Simulation summary

r²SCAN+rVV10 run on RbZrS2F (P21/m) finished: constant-volume heat capacity at 50 K = 36.5 J/(mol K), constant-volume heat capacity at 100 K = 71.5 J/(mol K), constant-volume heat capacity at 200 K = 103.0 J/(mol K), constant-volume heat capacity at 298 K = 113.5 J/(mol K), constant-volume heat capacity at 600 K = 121.5 J/(mol K), constant-volume heat capacity at 1000 K = 123.5 J/(mol K)
r²SCAN run on NiPd8Cu2 (C2/m) finished: convex hull distance ΔE_hull = 19 meV per atom, atomization energy per atom = 4.15 eV/atom, electronic density of states at the Fermi level N(EF) = 0.91 per eV per atom, band value of the electronic specific heat coefficient = 23.5 mJ/(mol K²), ρ_calc = 11.12 g/cm^3
r²SCAN run on BaCa2Mg2In2 (R-3m) finished: convex hull distance ΔE_hull = 20 meV per atom, atomization energy per atom = 2.44 eV/atom, electronic density of states at the Fermi level N(EF) = 0.30 per eV per atom, band value of the electronic specific heat coefficient = 5.04 mJ/(mol K²), ρ_calc = 3.55 g/cm^3
r²SCAN run on EuAuIn (Pnma) finished: convex hull distance ΔE_hull = 0.0 meV per atom, atomization energy per atom = 3.44 eV/atom, electronic density of states at the Fermi level N(EF) = 0.60 per eV per atom, band value of the electronic specific heat coefficient = 4.23 mJ/(mol K²), ρ_calc = 10.24 g/cm^3, energy of formation including the spin-orbit interaction = -0.795 eV/atom
r²SCAN run on zinc blende SiGe (F-43m), 3 GPa finished: directionally averaged linear coefficient of thermal expansion (CTE) at 300 K = 3.399 ×10⁻⁶ K⁻¹, Grüneisen parameter at 300 K = 0.584, Cp(300 K) = 42.38 J/(mol K), entropy at 298.15 K = 48.24 J/(mol K)
r²SCAN+rVV10 run on BaPd2P (I41/amd) finished: convex hull distance ΔE_hull = 114 meV per atom, atomization energy per atom = 4.49 eV/atom, electronic density of states at the Fermi level N(EF) = 0.30 per eV per atom, band value of the electronic specific heat coefficient = 2.80 mJ/(mol K²), ρ_calc = 6.21 g/cm^3
r²SCAN run on TiCo2Ni (P4/mmm) finished: convex hull distance ΔE_hull = 20 meV per atom, atomization energy per atom = 4.97 eV/atom, electronic density of states at the Fermi level N(EF) = 0.53 per eV per atom, band value of the electronic specific heat coefficient = 5.00 mJ/(mol K²), ρ_calc = 8.06 g/cm^3
PBEsol+DMFT run on Ti2Pt3Zn2 (R-3m), (0001)-oriented surface, 6.6 Å thick layer finished: Sommerfeld coefficient γ = 14.819 mJ/(mol K²)
r²SCAN run on Hf2Ge (P-62m) finished: convex hull distance ΔE_hull = 45 meV per atom, atomization energy per atom = 6.21 eV/atom, electronic density of states at the Fermi level N(EF) = 0.34 per eV per atom, band value of the electronic specific heat coefficient = 2.40 mJ/(mol K²), ρ_calc = 12.25 g/cm^3, energy of formation including the spin-orbit interaction = -0.674 eV/atom
r²SCAN run on RhO2 (P42/mnm) finished: constant-volume heat capacity at 50 K = 3.6 J/(mol K), constant-volume heat capacity at 100 K = 15.9 J/(mol K), constant-volume heat capacity at 200 K = 38.1 J/(mol K), constant-volume heat capacity at 298 K = 51.9 J/(mol K), constant-volume heat capacity at 600 K = 67.5 J/(mol K), constant-volume heat capacity at 1000 K = 72.0 J/(mol K)
PBEsol+DMFT run on Ti3NbZn8 (P3m1) finished: Sommerfeld coefficient γ = 59.23 mJ/(mol K²)
r²SCAN run on Cu6Sn5-based alloy with site fractions of 4/12 Pd on the Cu sublattice and 5/10 Al on the Sn sublattice (remark: it fails the test of stability) finished: ΔV/V on formation from the elements = -0.702 %, heat of formation = -0.274 eV/atom, energy with respect to the most stable combination of other phases = 0.12 eV/atom